Calculated properties

* AsCEu2O7 (P-1): r2SCAN meta-GGA net magnetic moment μ 1.18 μ_B/atom
* C16H19NO3 (P-1): HSE06 hybrid DFT calculated E_g (direct) 4.86 eV, calculated fundamental gap including spin–orbit effects 4.81 eV
* MnNb4Te8 (P63/mmc): r2SCAN+rVV10 formation enthalpy -0.57 eV atom⁻¹
* F3FeTl (Cmmm): r2SCAN+U (remark: elastically unstable) second-order elastic constant C11 128 GPa, second-order elastic constant C12 66.1 GPa, second-order elastic constant C13 52.8 GPa, second-order elastic constant C22 131 GPa, second-order elastic constant C23 54.3 GPa, second-order elastic constant C33 126 GPa
* AgLi3S6Zr2 (C2/m): r2SCAN shifted to the HSE06 gap refractive index n in the crystallographic c direction at λ = 589 nm 2.77, refractive index at 589 nm normal to the bc plane 3.01, index of refraction for b-polarized light (589 nm) 3.07
* Mg3In2S6 (R3), electrons: r2SCAN+SOC maximum power factor divided by relaxation time at room temperature 2.2 ×10¹⁰ W/(m K² s), maximum power factor divided by relaxation time at 600 K 5.8 ×10¹⁰ W/(m K² s), maximum power factor divided by relaxation time at 900 K 10 ×10¹⁰ W/(m K² s)
* AsCl12Cs4In (P4/mmm): r2SCAN+rVV10 E above hull 0.0 meV/atom, atomisation energy per atom 3.06 eV atom⁻¹, density 3.59 g/cm³
* C12H8Cl3NO2S (P-1): r2SCAN+rVV10 m_e* (DOS) 5.3 m_0, effective density of states in the conduction band at room temperature 3.1e+20 cm⁻³, spacing of the two lowest CBs 0.00 eV, m_h* 8.0 m_0, density of states effective mass of holes 9.3 m_0, effective density of states in the valence band at room temperature 7.1e+20 cm⁻³
* SiTe5Y6 (C2/m): r2SCAN+rVV10 Y–Si nearest-neighbor distance 2.79 Å, Y–Te nearest-neighbor distance 3.06 Å
* calcium indate (Fd-3m), hole-type charge carriers: r2SCAN+SOC Seebeck coefficient α for a doping density of 1e+18/cm³ at room temperature 811 μV/K, Seebeck coefficient α for a doping density of 1e+19/cm³ at room temperature 612 μV/K, Seebeck coefficient α for a doping density of 1e+20/cm³ at room temperature 416 μV/K, Seebeck coefficient α for a doping density of 1e+21/cm³ at room temperature 226 μV/K
* F3K2Tl (C2/m): r2SCAN shifted to the HSE06 gap energy at which direct absorption first reaches 1 per micrometre 5.28 eV, calculated offset of the absorption onset above the band gap 0.32 eV, energy at which direct absorption first reaches 10 per micrometre 5.36 eV, direct optical absorption coefficient α at λ = 589 nm 0.00 per μm, ideal solar cell efficiency for a 0.5 μm thick absorber with direct absorption only 0.0 %
* stannite Cu2GeTe4Zn, As_Cu center, on 1 of 8 sublattice sites: HSE06 hybrid DFT calculated E_LUMO − E_HOMO 0.000 eV
* Cu6GeS8Ti (F-43m): r2SCAN meta-GGA CIELAB lightness 60, color coordinate a* 0.00, CIELAB b* -9, CIELAB chroma C* 9
* Cs3GdO8P2 (P21): r2SCAN meta-GGA E above hull 0.0 meV/atom, atomisation energy per atom 5.30 eV atom⁻¹, density 4.54 g/cm³
* Al6Co4NiRh (Imm2), +1% [001] uniaxial strain: GGA-PBEsol net magnetic moment μ 0.06 μ_B/atom
* amorphous Ge34S66: r2SCAN with HSE06's shift (remark: a learned potential made the glass; this method failed a lab check: Tauc gap, between like materials) calculated Tauc gap 2.422 eV
* CN2O2Tm2 (P-3m1): r2SCAN meta-GGA V_zz(C) -4.26 ×10²¹ V/m², η_Q(C) 0.00, V_zz(O) -0.75 ×10²¹ V/m², η_Q(O) 0.00, magnitude of the O quadrupole coupling constant 0.466 MHz, highest zero-field quadrupole resonance frequency of the O nuclei 0.140 MHz
* YTaN2 (Pnma): HSE06 hybrid DFT calculated fundamental gap including spin–orbit effects 0.00 eV
* Hf4S3Se4Te (Pm), neutral S vacancy (site 2 of 3), 24-atom cell: HSE06+D3(BJ) (remark: doubtful: the moment doesn't fit the electron count, so bands are partly filled on this k-mesh) calculated E_LUMO − E_HOMO 0.000 eV, net magnetic moment of the simulation cell (spin only) 1.005 μ_B, largest local magnetic moment (spin contribution) 0.178 μ_B
* Fe3V2Zn (P4/mmm): r2SCAN meta-GGA unscreened intraband plasma energy 2.89 eV, lowest of the three principal unscreened plasma energies 1.68 eV, energy of the lowest-lying plasmon 15.06 eV, solar-weighted absorptance of an optically thick sample 41 %, visible transmittance T_vis at a film thickness of 10 nm 18 %, width of the hyperbolic frequency range 0.00 eV
* HfZrP (Pnma): r2SCAN meta-GGA DOS at the Fermi level 0.59 per eV per atom
* NaO6Sr3Ta (R-3c): r2SCAN meta-GGA m_e* (DOS) 2.6 m_0, effective density of states in the conduction band at room temperature 1e+20 cm⁻³, spacing of the two lowest CBs 0.25 eV, m_h* 4.1 m_0, density of states effective mass of holes 8.5 m_0, effective density of states in the valence band at room temperature 6.2e+20 cm⁻³
* potassium hexafluoroarsenate (R-3m), Nd_K center: DD-RSH-CAM (remark: further charges may be stable; 4f levels left out) (2+/0) transition level above the valence band 8.34 eV, (2+/0) transition level below the conduction band 4.88 eV
* Ge2NbTaZr2 (Immm), ε_biax = +3% in the (001) plane, all other strains zero: HSE06 hybrid DFT density of states within about 0.2 eV of the Fermi energy 0.376 states/eV per atom, strain energy 36.61 meV/atom, half-trace of the in-plane stress tensor (compression negative) 9.841 GPa
* AgBa4Rh2Zn (P-6m2): r2SCAN+rVV10 (remark: metallic, and in good metals electrons carry most of the heat) B/G ratio 4.51, longitudinal sound velocity 2.32 km/s, shear-wave speed c_s 0.96 km/s, mean sound velocity v_m 1.08 km/s, Debye temperature 97 K, minimum lattice thermal conductivity 0.21 W m⁻¹ K⁻¹
* half-Heusler IrNbSn, T = 600 K: r2SCAN meta-GGA upper cut-off frequency enclosing 50% of the integrated spectral thermal conductivity κ(ω) 69 cm-1, upper cut-off frequency enclosing 90% of the integrated spectral thermal conductivity κ(ω) 167 cm-1
* Y2CF2 (P-3m1): r2SCAN meta-GGA minimum optical phonon frequency ω_min at the Γ point (imaginary modes negative) 139.0 cm-1, lattice thermal conductivity at room temperature, averaged over x, y and z 7.824 W m⁻¹ K⁻¹, phonon thermal conductivity perpendicular to the c-axis at room temperature 8.976 W m⁻¹ K⁻¹, lattice thermal conductivity in the c direction at room temperature 5.522 W m⁻¹ K⁻¹, mean κ_lat of the monoisotopic crystal at room temperature 7.827 W m⁻¹ K⁻¹
* Fm-3m MgO(100)/I4/mmm WSi2(001) interface: r2SCAN+rVV10 (remark: an idealized interface; this method failed its lab check) inverse interfacial capacitance density in the optical limit 1.5 m²/F, added EOT (electronic response only) 0.5 Å
* Ag2BaS3SnTe (P1): r2SCAN and r2SCAN+rVV10 (remark: signs depend on the cell's orientation) electro-optical coefficient r42 -3.34 pm/V, electro-optical coefficient r52 -3.18 pm/V, electro-optical coefficient r22 2.93 pm/V, electro-optical coefficient r51 2.68 pm/V, electro-optical coefficient r31 -2.32 pm/V, electro-optical coefficient r12 1.93 pm/V
* AsCuLa (P-6m2): MS-B86bl density of states within about 0.2 eV of the Fermi energy 0.779 states/eV per atom, ⟨v_F⟩ 2.997 10⁵ m/s
* Co2Pt (Fd-3m), spin-parallel state: vdW-DF2 density of states within about 0.2 eV of the Fermi energy 1.624 states/eV per atom, electron spin polarization in an energy window around E_F -83.59 %, largest local magnetic moment (spin contribution) 1.809 μ_B
* CuS2Ta (P63/mmc): r2SCAN meta-GGA absorption cross section per unit volume of a small sphere in water from 400 to 700 nm 11 μm²/μm³, absorption cross section per unit volume of a small sphere in water from 700 to 1350 nm 2.5 μm²/μm³